DFT results

* Bi$_2$IrSc$_6$ (space group P$\bar{6}$2m): r²SCAN total spin magnetic moment with spin-orbit coupling 3.00 μB per formula unit
* AlPt$_4$Sc$_2$Si$_3$ (space group P$\bar{4}$m2): r²SCAN number of electrons in occupied 3d states per Sc atom 1.8, band center ε_3d − E$_F$ of occupied Sc states -2.24 eV, number of electrons in occupied 5d states per Pt atom 9.0, band center ε_5d − E$_F$ of occupied Pt states -4.67 eV, number of electrons in occupied 3p states per Al atom 2.3, band center ε_3p − E$_F$ of occupied Al states -4.34 eV
* Ti2Co3Ni3 (space group P63/mmc): r²SCAN shear modulus of elasticity 84 GPa, Young's modulus E 222 GPa
* a-TiO$_2$-Al$_2$O$_3$ (molar ratio 83:17): r2SCAN+rVV10 (remark: a learned potential made the glass) phonon heat capacity C$_v$(100 K) in the harmonic approximation 0.233 kJ/(kg K), phonon heat capacity C$_v$(150 K) in the harmonic approximation 0.391 kJ/(kg K), phonon heat capacity C$_v$(200 K) in the harmonic approximation 0.522 kJ/(kg K), phonon heat capacity C$_v$(250 K) in the harmonic approximation 0.623 kJ/(kg K), phonon heat capacity C$_v$(300 K) in the harmonic approximation 0.700 kJ/(kg K), phonon heat capacity C$_v$(400 K) in the harmonic approximation 0.801 kJ/(kg K)
* ScCsP$_2$Se$_3$S$_4$ (space group C2): r2SCAN+rVV10 effective mass of conduction electrons along a direction inclined 2° to the reciprocal lattice vector a* 0.43 m₀, m$_e$* along b 0.56 m₀, effective electron mass at 2° to the c direction 4.5 m₀
* AgPdLa$_2$ (space group P2$_1$/m): r²SCAN imaginary dielectric function ε$_2$ (interband only) at 3 eV 9.9, imaginary dielectric function ε$_2$ (interband only) at 5 eV 5.9
* half-Heusler ScAuSn (space group F-43m): HSE06+SOC thermoelectric power of the undoped crystal at 300 K with density-of-states scattering 148 μV K⁻¹, thermoelectric power of the undoped crystal at 600 K with density-of-states scattering 77 μV K⁻¹, thermoelectric power of the undoped crystal at 900 K with density-of-states scattering 53 μV K⁻¹
* AlSr$_3$O$_4$F (space group I4/mcm): r²SCAN bulk elastic modulus 100 GPa